Calculated properties

Formula  Space group  Method  Remark  Result
Ti4Cr3C2N5  #160  GGA-PBEsol  another spin order may be lower  total magnetic moment 5.24 μB/formula unit
SrY4Se5  R-3m  r²SCAN+rVV10  -  total magnetic moment per formula unit 0.00 μB
K2LiLuF6  Fm-3m  r²SCAN0  -  total magnetic moment 0.00 μB per formula unit
Cs4RbZn3F12  #229  r²SCAN  -  magnetic moment 1.0 μB/formula unit
TiTcAl6  Cmmm  r²SCAN  -  magnetic moment 0.39 μB per formula unit
PdPtSe2  #84  HSE  -  total magnetic moment 0.00 μB per formula unit
TlLa2BiO7  #74  r²SCAN  -  total magnetic moment per formula unit 0.00 μ_B
β-silicon nitride  #176  r²SCAN  -  total magnetic moment 0.00 μB per formula unit
KAg3Sn4Ge3Si3As12  #5  r²SCAN+rVV10  -  total magnetic moment per formula unit 0.00 μ_B
LiBeSi  #187  r²SCAN  -  total magnetic moment 0.00 μB per formula unit
LuZn3N3  #194  HSE  -  magnetic moment 0.00 μB/formula unit
CuScTe2  I-42d  r²SCAN+rVV10  -  magnetic moment 0.00 μB per formula unit
Y3TiAl8  R3m  r²SCAN  -  magnetic moment 0.00 μB per formula unit
Y3AlSe6  #36  r²SCAN+rVV10  -  magnetic moment per formula unit 0.00 μB
K2CoP2  #63  GGA-PBE  -  total magnetic moment 0.82 μB per formula unit
TiNbVAl  #216  r²SCAN  -  total magnetic moment per formula unit 1.0 μB
SrLa2Al3O9  P4/mmm  r²SCAN  the magnetic order is undecided  magnetic moment per formula unit 0.98 μB
PdO2  Pa-3  r²SCAN  -  total magnetic moment 0.00 μB/formula unit
Mn3FeS4  #121  r²SCAN  -  net magnetic moment 1.00 μB per formula unit
Sr4Mg2RuO4  I4/mmm  r²SCAN+rVV10  -  magnetic moment 0.00 μB per formula unit
NaScSe2  P3m1  r²SCAN+rVV10  -  total magnetic moment per formula unit 0.00 μB
LaNiO4  #2  HISS  other calculations of this phase find no net moment  total magnetic moment 1.00 μB per formula unit
neptunium monosulfide (NpS)  #225  HSE06+SOC  another spin order may be lower  magnetic moment 3.39 μB/formula unit
antiperovskite Nd3TlN  -  r²SCAN  4f moments left out  magnetic moment per formula unit 0.00 μB